At the r²SCAN level, O$_2$Tb$_2$Te (space group I4/mmm) shows a shear modulus of 43.6 GPa, a Young's modulus of 112 GPa, a Poisson ratio of 0.29, a density of 8.20 g/cm³, a hydrostatic bulk modulus of 85.9 GPa and a universal anisotropy index of 1.5.
According to HSE06, the Cu 2p3/2 XPS peak of hexagonal delafossite CuO$_2$Sc has a binding energy from the valence band top of 929.34 eV.
According to LDA, the (100) surface of In5Sn2Bi4 (space group P2/m) (8.3 Å film) (remark: doubtful: it includes the strain energy of another functional's geometry) has a surface energy of 0.41 J/m².
At the r2SCAN+U level, Ruddlesden-Popper BaGd$_2$Mn$_2$O$_7$ (space group P4$_2$/mnm) shows a net moment of 0.00 μB per atom.
At the r2SCAN+U level, CrF$_6$Y (space group Fm$\bar{3}$m) shows a volume of 16.9 Å³ per atom.
At the r²SCAN level, Nb$_2$O$_8$Rb$_3$Sc (space group P$\bar{3}$m1) shows a mean Bader charge (Rb) of 0.86 e, a mean Bader charge (Sc) of 2.17 e, a mean Bader charge (Nb) of 2.63 e and a mean Bader charge (O) of -1.25 e.
At the r²SCAN level, La$_2$O$_7$Sn$_2$ (space group P$\bar{1}$) shows a density of 6.12 g/cm³, an energy above competing phases of 179 meV/atom and a cohesive energy of 5.75 eV/atom.
At the r²SCAN level, CuRhSi (space group Pnma) (spin-orbit: if heavy) shows a resistivity at 300 K of a square wire 8 nm wide in r2SCAN, with any correction for spin-orbit coupling of 30.1 μΩ cm.
At the r2SCAN+D3(BJ) level, Se$_3$TeTiV (space group Cm) shows a mean distance from the Ti site to its 6 nearest neighbours of 2.603 Å.
According to r²SCAN, In$_3$Pd$_{12}$Pt (space group P4/mmm) has a mean Bader basin volume (Pd) of 15.9 Å³, a mean Bader basin volume (Pt) of 17.2 Å³ and a mean Bader basin volume (In) of 14.4 Å³.
According to r²SCAN, Ti3Nb2C4 (space group C2/m) (-2.4% biaxial strain in the (010) plane) has a density of states within about 0.2 eV of the Fermi level of 0.328 states/eV per atom, an energy relative to the unstrained cell of 23.32 meV/atom and a mean in-plane stress, positive in tension of -13.66 GPa.
According to r²SCAN, the Re/AlGaAs$_2$(001) metal-semiconductor junction has an interface energy of 1.60 J/m².
According to r2SCAN+rVV10, Fm$\bar{3}$m YP(100)/Fm$\bar{3}$m Cu(100) has a work of separation of 1.99 J/m², a shortest distance across of 2.42 Å and a contact potential of -0.60 eV.
According to PBEsol, CuO$_8$P$_2$Zn$_2$ (space group P$\bar{1}$) has a largest spin moment on one atom of 0.624 μB.
According to r2SCAN+rVV10, Er$_6$MnTe$_2$ (space group P$\bar{6}$2m) has a sizes of spin moments without 4f moments (with spin-orbit coupling, Er) of 0.16 μB, a sizes of spin moments without 4f moments (with spin-orbit coupling, Mn) of 3.32 μB and a net spin moment without 4f moments (with spin-orbit coupling) of 1.07 μB per formula unit.
According to r2SCAN+rVV10, Ta3C2 (space group R-3m) has a ratio of the second-greatest to the greatest of the three principal plasma energies of 0.70, a share of sunlight that a flat surface absorbs of 42 %, a transmittance of daylight through a film 10 nm thick of 22 %, a plasmonic quality −ε1/ε2 at 633 nm of 0.00, a reflectance at 633 nm of 56 % and a contrast of the reflectance between polarisations at 633 nm of 3 points.
At the r²SCAN level, Ti$_3$W (space group Cmcm) shows an electrons per atom (filled shells, Ti 3d) of 2.9, a band centre from the Fermi level (filled shells, Ti 3d) of -1.33 eV, an electrons per atom (filled shells, W 5d) of 5.3 and a band centre from the Fermi level (filled shells, W 5d) of -1.71 eV.
According to r²SCAN, Ga$_4$Pd$_{13}$Y$_6$ (space group Im$\bar{3}$m) has a unscreened plasma energy of free electrons of 2.88 eV, a lowest plasmon of 11.76 eV, a plasmonic quality −ε1/ε2 at 633 nm of 0.20, a sunlight absorbed by an opaque piece of 41 %, a daylight through a 10 nm film of 33 % and a mean interband ε2 from 800 to 2500 nm of 45.
At the r²SCAN level, Ir$_3$Sc$_5$Y$_2$ (space group Cmc2$_1$) shows a nearest neighbours (Sc–Ir) of 2.60 Å and a nearest neighbours (Y–Ir) of 2.90 Å.
According to r²SCAN, AgGaSc (space group Imm2) has a colour CIELAB (L*) of 76, a colour CIELAB (a*) of 4, a colour CIELAB (b*) of 10 and a colour CIELAB (C*) of 10.
At the r2SCAN+rVV10, against HSE06's band edges level, a P atom occupying a S lattice site ($\mathrm{P_{S}}$) in GeS$_2$ (space group I2$_1$3) shows a defect's donor level, below the conduction-band bottom of 2.50 eV, a defect's acceptor level, above the valence-band top of 2.18 eV, a defect's deepest level, from the nearer band edge of 1.56 eV, a peak energy of the acceptor's emission of 1.81 eV and a defect's classical barrier to capture of 2.21 eV.
At the r2SCAN+U+rVV10 level, F$_{15}$LiTiV$_2$ (space group R3c) shows a barrier to sliding of 2.62 meV/Å².
At the r2SCAN+rVV10 level, GeK$_2$S$_2$Se (space group C2/m) shows an electron mass (along b) of 0.70 m_e, an electron mass (at 11° from the normal to the ab plane) of 0.83 m_e and an electron mass (at 11° from a) of 2.1 m_e.
At the r²SCAN level, Fe$_5$W (space group F$\bar{4}$3m) shows a magnetisation of 1.80 T and a spin polarisation at Fermi level of -39 %.